1. cubic LaAlO3(110)/rhombohedral RbIO3(11-20), fit 2: r2SCAN+rVV10 work of separation 0.872 J/m², shortest distance across 2.00 Å, interface dipole 1.33 eV
2. I4/mcm AgAuF4(110) on I-42d MgSiAs2(110): r2SCAN+rVV10 work of separation 2.27 J/m², shortest distance across 1.61 Å, interface dipole -0.09 eV
3. F-43m ZnTe(110) on I-42d CuAlSe2(101): r2SCAN+rVV10 work of separation 0.49 J/m², shortest distance across 2.45 Å, interface dipole -0.15 eV
4. Cu(001) deposited on pseudobrookite-type Ta3N5(011): r2SCAN+rVV10 (remark: this method failed its lab check) work of separation 1.52 J/m², work of adhesion (at most twice the metal's surface energy) 1.52 J/m², contact angle 104 degrees
5. orthorhombic Cu3Sn(100)/orthorhombic BaPd(010): r2SCAN+rVV10 work of separation 1.30 J/m², shortest distance across 2.77 Å, contact potential 2.58 eV
6. cubic MgS(100)/rhombohedral NaLuS2(10-14): r2SCAN+rVV10 work of separation 0.34 J/m², shortest distance across 2.80 Å, interface dipole -0.01 eV
7. cubic GaP(110)/tetragonal AgAuF4(110): r2SCAN+rVV10 work of separation 1.64 J/m², shortest distance across 1.60 Å, interface dipole -1.05 eV
8. TiSi2(001) (Fddd)/cubic BaSnO3(110), fit 2: r2SCAN+rVV10 (remark: this method failed a lab check: work of separation) work of separation 2.52 J/m²
9. Ir(001) deposited on cubic perovskite-type KTaO3(110): r2SCAN+rVV10 (remark: this method failed a lab check: a work of adhesion's change between two substrates) work of separation 1.38 J/m², work of adhesion (at most twice the metal's surface energy) 1.38 J/m², contact angle 128 degrees
10. I4/mmm TiH2(101) on Pnma PtSi(101): r2SCAN+rVV10 work of separation 2.24 J/m², shortest distance across 1.84 Å, contact potential -0.860 eV
11. cubic CoCr2O4(100)/B1 MgO(100): r2SCAN+rVV10 work of separation 1.27 J/m², shortest distance across 1.97 Å, interface dipole 1.06 eV
12. face-centered cubic Pt(111)/rhombohedral Cs2O(0001): r2SCAN+rVV10 (remark: this method failed a lab check: work of separation) work of separation 0.953 J/m²